| formula | space group | method | result |
|---|---|---|---|
| YbAuIn2 | Cmcm | DFT (PBE) | cell volume V 384.8 Å³; number of atoms in the cell 16 |
| Na2MnU2(C2O4)6·4H2O | P-1 | r2SCAN+U | volume of the conventional unit cell 588.3 Å³; number of atoms in the cell 53; volume per atom 11.10 Å³ |
| Mg2Al2Se3Te2 | P-3m1 | HSE06+D3 | unit-cell volume (9 atoms) 233.3 Å³; volume per atom 25.92 Å³ |
| Nb3Pd | P4/mmm | r2SCAN meta-GGA | conventional cell volume (Z = 1) 68.63 Å³ |
| Hf3NiPd3As4 | Pm | r2SCAN meta-GGA | cell volume (11 atoms) 191.3 Å³ |
| MgB2F8 | C2/m | PBEsol+D3(BJ) | unit cell volume (Z = 2) 242.4 Å³ |
| YZr3C2S2 | P3m1 | r2SCAN meta-GGA | unit cell volume (Z = 1) 130.3 Å³ |
| Hf2ZrTiO8 | Amm2 | PET-OMat-S (machine-learned potential) | volume of the conventional unit cell 266.4 Å³; number of atoms in the cell 24 |
| LaCo4Ni | Cmmm | DFT (PBEsol) | cell volume (12 atoms) 165.9 Å³; volume per atom 13.83 Å³ |
| Sr9Mo7O24 | R-3 | r2SCAN meta-GGA | unit cell volume (hexagonal axes, 120 atoms) 1572 Å³ |
| Ir2MnGa | P4/mmm | DFT (PBEsol) | volume of the conventional unit cell 54.53 Å³; number of formula units Z 1 |
| V4Al | Immm | r2SCAN meta-GGA | unit cell volume 563.6 Å³; number of atoms in the cell 40 |
| PbMg2O3 | Immm | DFT (PBEsol) | volume of the conventional unit cell (12 atoms) 149.2 Å³ |
| ScRhPt2 | C2/m | SOGGA11 | unit cell volume 124.8 Å³; number of formula units Z 2; volume per atom 15.60 Å³ |
| WB4 | Immm | WC | unit cell volume 85.36 Å³; number of atoms in the cell 10 |
| CaZnUO5 | P21/c | r2SCAN meta-GGA | unit-cell volume 440.0 Å³; number of atoms in the cell 32; volume per atom 13.75 Å³ |